Within HSE06, on the structure from r2SCAN, GaLuO3 (P63cm) is found to have an optical dielectric constant ε∞ calculated with HSE06 of 3.73.